| crystal | space group | method | result |
|---|---|---|---|
| CaTa4O8 | Cm | r²SCAN | states at the Fermi level per eV per atom of its element (Ca 3d) 0.043; states at the Fermi level per eV per atom of its element (Ta 5d) 0.27; states at the Fermi level per eV per atom of its element (O 2p) 0.032 |
| WPd12In3 | P4/mmm | r²SCAN | states at the Fermi level per eV per atom of its element (W 5d) 1.15; states at the Fermi level per eV per atom of its element (Pd 4d) 0.28; states at the Fermi level per eV per atom of its element (In 5s) 0.11; states at the Fermi level per eV per atom of its element (In 5p) 0.18 |
| ScMg3 | Pm-3m | r²SCAN | states at the Fermi level per eV per atom of its element (Sc 3d) 2.60 |
| Sc4AuCSb | Cmcm | r²SCAN | states at the Fermi level per eV per atom of its element (Sc 3d) 0.61; states at the Fermi level per eV per atom of its element (Au 5d) 0.062; states at the Fermi level per eV per atom of its element (C 2p) 0.044; states at the Fermi level per eV per atom of its element (Sb 5s) 0.002; states at the Fermi level per eV per atom of its element (Sb 5p) 0.057 |
| Sc3TaNb2C6 | C2/m | r²SCAN | states at the Fermi level per eV per atom of its element (Sc 3d) 0.082; states at the Fermi level per eV per atom of its element (Ta 5d) 0.097; states at the Fermi level per eV per atom of its element (Nb 4d) 0.13; states at the Fermi level per eV per atom of its element (C 2p) 0.15 |
| Mn3PdAl4 | Pmmm | r²SCAN | states at the Fermi level per eV per atom of its element (Mn 3d) 0.72; states at the Fermi level per eV per atom of its element (Pd 4d) 0.21; states at the Fermi level per eV per atom of its element (Al 3p) 0.21 |
| HfPdAs | P-62m | r²SCAN | states at the Fermi level per eV per atom of its element (Hf 5d) 1.13; states at the Fermi level per eV per atom of its element (Pd 4d) 0.24; states at the Fermi level per eV per atom of its element (As 4s) 0.031; states at the Fermi level per eV per atom of its element (As 4p) 0.074 |
| Ir4Zn2InSn | P4/mmm | r²SCAN | states at the Fermi level per eV per atom of its element (Ir 5d) 0.23; states at the Fermi level per eV per atom of its element (Zn 3d) 0.007; states at the Fermi level per eV per atom of its element (In 5s) 0.013; states at the Fermi level per eV per atom of its element (In 5p) 0.073; states at the Fermi level per eV per atom of its element (Sn 5s) 0.011; states at the Fermi level per eV per atom of its element (Sn 5p) 0.084 |
| Sr2Zn3InGe4 | P-4m2 | r²SCAN | states at the Fermi level per eV per atom of its element (Sr 4d) 0.12; states at the Fermi level per eV per atom of its element (Zn 3d) 0.008; states at the Fermi level per eV per atom of its element (In 5s) 0.10; states at the Fermi level per eV per atom of its element (In 5p) 0.081; states at the Fermi level per eV per atom of its element (Ge 4s) 0.032; states at the Fermi level per eV per atom of its element (Ge 4p) 0.22 |
| hcp Eu | P63/mmc | r²SCAN | states at the Fermi level per eV per atom of its element (Eu 5d) 0.99; states at the Fermi level per eV per atom of its element (Eu 4f) 0.38 |
| Hf10NiSnSb4 | I422 | r²SCAN | states at the Fermi level per eV per atom of its element (Hf 5d) 0.76; states at the Fermi level per eV per atom of its element (Ni 3d) 0.85; states at the Fermi level per eV per atom of its element (Sn 5s) 0.015; states at the Fermi level per eV per atom of its element (Sn 5p) 0.16; states at the Fermi level per eV per atom of its element (Sb 5s) 0.009; states at the Fermi level per eV per atom of its element (Sb 5p) 0.067 |
| CaRhBN | P4/nmm | r²SCAN | states at the Fermi level per eV per atom of its element (Ca 3d) 0.036; states at the Fermi level per eV per atom of its element (Rh 4d) 0.67; states at the Fermi level per eV per atom of its element (B 2p) 0.074; states at the Fermi level per eV per atom of its element (N 2p) 0.071 |
| SrRhGeN | P4/nmm | r²SCAN | states at the Fermi level per eV per atom of its element (Sr 4d) 0.064; states at the Fermi level per eV per atom of its element (Rh 4d) 0.20; states at the Fermi level per eV per atom of its element (Ge 4s) 0.035; states at the Fermi level per eV per atom of its element (Ge 4p) 0.065; states at the Fermi level per eV per atom of its element (N 2p) 0.070 |
| Ta5W4Cu | P4/mmm | r²SCAN | states at the Fermi level per eV per atom of its element (Ta 5d) 0.74; states at the Fermi level per eV per atom of its element (W 5d) 0.74; states at the Fermi level per eV per atom of its element (Cu 3d) 0.34 |
| Mg4In2Bi | I-42d | r²SCAN | states at the Fermi level per eV per atom of its element (In 5s) 0.061; states at the Fermi level per eV per atom of its element (In 5p) 0.87; states at the Fermi level per eV per atom of its element (Bi 6s) 0.019; states at the Fermi level per eV per atom of its element (Bi 6p) 0.58 |
| TiAsTe4 | C2/m | r²SCAN+rVV10 | states at the Fermi level per eV per atom of its element (Ti 3d) 0.48; states at the Fermi level per eV per atom of its element (As 4s) 0.097; states at the Fermi level per eV per atom of its element (As 4p) 0.10; states at the Fermi level per eV per atom of its element (Te 5s) 0.008; states at the Fermi level per eV per atom of its element (Te 5p) 0.47 |
| Ca3Zn8Ga3 | Immm | r²SCAN | states at the Fermi level per eV per atom of its element (Ca 3d) 0.54; states at the Fermi level per eV per atom of its element (Zn 3d) 0.007; states at the Fermi level per eV per atom of its element (Ga 4s) 0.050; states at the Fermi level per eV per atom of its element (Ga 4p) 0.33 |
| V4GaAsN2 | P-6m2 | r²SCAN | states at the Fermi level per eV per atom of its element (V 3d) 0.95; states at the Fermi level per eV per atom of its element (Ga 4s) 0.023; states at the Fermi level per eV per atom of its element (Ga 4p) 0.13; states at the Fermi level per eV per atom of its element (As 4s) 0.013; states at the Fermi level per eV per atom of its element (As 4p) 0.15; states at the Fermi level per eV per atom of its element (N 2p) 0.079 |
| Pd3CuAs | P21/m | r²SCAN | states at the Fermi level per eV per atom of its element (Pd 4d) 0.28; states at the Fermi level per eV per atom of its element (Cu 3d) 0.15; states at the Fermi level per eV per atom of its element (As 4s) 0.086; states at the Fermi level per eV per atom of its element (As 4p) 0.42 |
| Pd8GaSi2 | C2/m | r²SCAN | states at the Fermi level per eV per atom of its element (Pd 4d) 0.26; states at the Fermi level per eV per atom of its element (Ga 4s) 0.081; states at the Fermi level per eV per atom of its element (Ga 4p) 0.43; states at the Fermi level per eV per atom of its element (Si 3p) 0.38 |
| Zr3Ru | Immm | r²SCAN | states at the Fermi level per eV per atom of its element (Zr 4d) 0.98; states at the Fermi level per eV per atom of its element (Ru 4d) 0.34 |
| Ba2Pd3Bi5 | Ibam | r²SCAN+rVV10 | states at the Fermi level per eV per atom of its element (Ba 5d) 0.28; states at the Fermi level per eV per atom of its element (Pd 4d) 0.27; states at the Fermi level per eV per atom of its element (Bi 6s) 0.045; states at the Fermi level per eV per atom of its element (Bi 6p) 0.47 |
| Ti5Co4Ga | P4/mmm | r²SCAN | states at the Fermi level per eV per atom of its element (Ti 3d) 0.69; states at the Fermi level per eV per atom of its element (Co 3d) 0.16; states at the Fermi level per eV per atom of its element (Ga 4s) 0.005; states at the Fermi level per eV per atom of its element (Ga 4p) 0.052 |
| Sc8CP3Te4 | R-3m | r²SCAN | states at the Fermi level per eV per atom of its element (Sc 3d) 0.69; states at the Fermi level per eV per atom of its element (C 2p) 0.053; states at the Fermi level per eV per atom of its element (P 3p) 0.057; states at the Fermi level per eV per atom of its element (Te 5s) 0.005; states at the Fermi level per eV per atom of its element (Te 5p) 0.084 |